When V2CuO6 (No. 2) is calculated with Boltzmann equation in r2SCAN+U, the coherence fraction κ_C/κ_L at 300 K (r2SCAN+U, BTE) is 7.59 % and the mean relative phonon linewidth at 300 K (BTE, r2SCAN+U) is 2.79 %.